Computed values

r2SCAN+rVV10 run on K2MnAuAs (space group P4/nmm) finished: cell volume V (Z = 2) = 261.6 Å³, volume per atom = 26.16 Å³
DFT-HSE06 run on Ca3PbSe4 (space group P4/mmm) finished: unit cell volume (8 atoms) = 217.4 Å³
PET-OMAD-S (machine-learned potential) run on Tl3AsSe2S (space group Cm, No. 8) finished: cell volume V (14 atoms) = 378.4 Å³, volume per atom = 27.03 Å³
AM05 run on AuCu3-type TmIn3 finished: volume of the unit cell (4 atoms) = 93.16 Å³, volume per atom = 23.29 Å³
DFT-PBE run on Lu4Pt7Al6 (space group Im-3m) finished: unit-cell volume (34 atoms) = 599.4 Å³
DFT-r2SCAN run on Sc4AuGeC (space group Cmcm, No. 63) finished: unit-cell volume = 537.3 Å³, number of formula units Z = 4, volume per atom = 19.19 Å³
SCAN run on SiGe (space group R-3m) finished: unit cell volume (hexagonal axes, 12 atoms) = 256.1 Å³
rVV10 run on SbAsO2F2 (space group P1) finished: unit cell volume = 100.7 Å³, number of formula units Z = 1
DFT-r2SCAN run on YMgPd2 (space group Fm-3m, No. 225) finished: unit cell volume = 303.0 Å³, number of formula units Z = 4
rVV10 run on Pb2STe (space group Pmn21) finished: unit-cell volume (8 atoms) = 258.3 Å³
DFT-PBEsol run on Y6AsSe5 (space group C2/m, No. 12) finished: cell volume V = 556.2 Å³, number of formula units Z = 2, volume per atom = 23.17 Å³
DFT-r2SCAN run on PbSb2F12 (space group Pa-3) finished: conventional cell volume = 861.6 Å³, number of formula units Z = 4
r2SCAN+rVV10 run on TlTaF8 (space group P-1, No. 2) finished: cell volume V = 340.4 Å³, number of atoms in the cell = 20
DFT-r2SCAN run on cubic perovskite SrFeO3 (space group Pm-3m) finished: conventional cell volume = 56.07 Å³, number of atoms in the cell = 5, volume per atom = 11.21 Å³
SCAN+rVV10 run on Ag2InGaTe4 (space group I-42m, No. 121) finished: unit cell volume = 502.1 Å³, number of atoms in the cell = 16
DFT-r2SCAN run on Lu2OCl4 (space group Pnna, No. 52) finished: unit-cell volume = 748.2 Å³, number of atoms in the cell = 28
DFT-HSE06 run on Mn2FePd3Ni3 (space group R32, No. 155) (remark: not the ground state) finished: cell volume (hexagonal axes, 27 atoms) = 379.0 Å³
r2SCAN+U run on NiScRhO5 (space group P2_1/c, No. 14) finished: cell volume = 334.4 Å³, number of atoms in the cell = 32, volume per atom = 10.45 Å³
DFT-PBEsol run on YInS2 (space group R-3m) finished: unit cell volume (hexagonal axes) = 293.9 Å³, number of formula units Z = 3
MACE-MPA-0 (machine-learned potential) run on Cd4S3Se (space group I4/mmm, No. 139) finished: cell volume = 345.1 Å³, number of formula units Z = 2, volume per atom = 21.57 Å³
r2SCANh run on zinc molybdenum oxide (ZnMoO4) (space group P2/c, No. 13) finished: cell volume (12 atoms) = 130.0 Å³
DFT-PBEsol run on HgZnSSe (space group R3m, No. 160) finished: conventional cell volume (hexagonal axes) = 285.2 Å³, number of formula units Z = 3, volume per atom = 23.77 Å³
MEAM (force field) run on CrNi3 (space group R-3m, No. 166) finished: volume of the unit cell (hexagonal axes, Z = 3) = 134.4 Å³, volume per atom = 11.20 Å³
DFT-PBEsol run on SrAg4AsSb (space group R3m, No. 160) finished: unit cell volume (hexagonal axes, Z = 3) = 448.1 Å³